{"formula": "hexagonal terbium(III) oxide", "xc": "TASK", "remark": "other calculations of this phase find no net moment", "total spin moment per formula unit [μB]": 12.0}
{"formula": "beta-sodium azide", "xc": "DFT-HSE06", "magnetic moment per formula unit [μB]": 0.00}
{"formula": "sodium cyanate", "sg": "Pmn2_1", "xc": "DFT-r2SCAN", "magnetic moment per formula unit [μB]": 0.00}
{"formula": "Ti2BS", "sg": "P6_3/mmc", "xc": "DFT-r2SCAN", "total spin moment [μB/formula unit]": 0.00}